Calculated properties

TaN (P-62m), electrons by r2SCAN with spin–orbit coupling (remark: The undoped crystal's own electrons and holes change the coefficient by 10 μV/K or more up to 10²⁰ per cm³ at 300 K, up to 10²¹ at 600 K and up to 10²¹ at 900 K, and the second set's often at heavier doping and lower temperature too. Those values hang on the overlap, and on giving electrons and holes the same relaxation time. r2SCAN can close a real gap. HSE06 gives these bands no gap) => thermopower S with 1e+18 carriers/cm³ at room temperature -1 μV/K, thermopower S with 1e+19 carriers/cm³ at room temperature -1 μV/K, thermopower S with 1e+20 carriers/cm³ at room temperature -1 μV/K, thermopower S with 1e+21 carriers/cm³ at room temperature -2 μV/K
monoclinic Gd5Ir2 (C2/c, no. 15), (110) surface, top layer Gd, then Ir by r2SCAN => Gd surface-atom displacement along the outward normal, referenced to the slab center -0.35 Å
monoclinic Ba2Hf3O8 (C2/m, no. 12), Ba_Hf center, site 4h at 0 0.26 0.5 by HSE06 => ε(2-/-) − Ev 1.35 eV, Ec − ε(2-/-) 4.35 eV
V12Al3As (Pmmm) by r2SCAN => largest local spin moment inside an integration sphere 0.94 μB
trigonal BaCaAu2Sn2 (P-3m1, no. 164), tin-119 Mössbauer spectra by r2SCAN => Sn Mössbauer shift δ (w.r.t. CaSnO3 or SnO2) 1.97 mm/s, Sn quadrupole splitting -1.13 mm/s, principal EFG component Vzz at the Sn site 13.7 ×10²¹ V/m², η of the EFG at Sn 0.00
GaO (Imm2), (010) surface, ending in Ga over 2 O, from the bulk band edges by HSE06 => surface ionization potential 6.65 eV
HfNiIrGa (I-4m2) by r2SCAN => interband imaginary permittivity ε″ at 0.5 eV 46, interband imaginary permittivity ε″ at 0.75 eV 36, interband imaginary permittivity ε″ at 1 eV 26, interband imaginary permittivity ε″ at 1.25 eV 24, interband imaginary permittivity ε″ at 1.5 eV 29, interband imaginary permittivity ε″ at 2 eV 30
hexagonal Sc4GaC2Bi (P-6m2, no. 187) by r2SCAN => interband imaginary permittivity ε″ at 0.5 eV 6.9, interband imaginary permittivity ε″ at 0.75 eV 30, interband imaginary permittivity ε″ at 1 eV 24, interband imaginary permittivity ε″ at 1.25 eV 21, interband imaginary permittivity ε″ at 1.5 eV 14, interband imaginary permittivity ε″ at 2 eV 15
tetragonal Mg8IrPd40Sb7 (I4/mmm, no. 139) by r2SCAN (remark: the magnetic order is undecided) => magnetisation μ0M 0.03 T, spin polarization ratio at the Fermi energy (absolute value) 11 %, ferromagnetic stabilization energy relative to the lowest competing magnetic order 0.0 meV per magnetic atom
AcTiO2N (P21) by r2SCAN => NN Ti–N separation 1.84 Å, NN Ti–O separation 1.99 Å, NN Ac–O separation 2.56 Å
Ba5Cd2Sb5F (Cmcm) by r2SCAN+rVV10 => interband imaginary permittivity ε″ at 0.5 eV 0.57, interband imaginary permittivity ε″ at 0.75 eV 0.45, interband imaginary permittivity ε″ at 1 eV 1.1, interband imaginary permittivity ε″ at 1.25 eV 1.4, interband imaginary permittivity ε″ at 1.5 eV 2.7, interband imaginary permittivity ε″ at 2 eV 7.1
PtOF2 (Pca21), F vacancy, site 4a at 0.15 0.38 0.12 by DD-RSH-CAM (remark: further charges may be stable) => ε(0/+) − Ev 0.95 eV, Ec − ε(0/+) 2.66 eV
orthorhombic Ca2RhNiZn (Imm2, no. 44), at 6 GPa by r2SCAN => electronic density of states near the Fermi level (within about 0.2 eV) 0.393 states/eV per atom
orthorhombic Sr3MgGe2 (Ibam, no. 72), at 300 K by r2SCAN => median phonon MFP for thermal transport 18 nm, median vg of heat-carrying phonons 2.0 km s⁻¹, median lifetime of heat-carrying phonons 8.2 ps
monoclinic Hf2CN (C2/m, no. 12) by PBEsol => calculated bandgap 0.00 eV
orthorhombic TiW2Si6 (C222, no. 21) by r2SCAN => minimum Si–Si interatomic distance 2.49 Å, NN Ti–Si separation 2.54 Å, NN W–Si separation 2.56 Å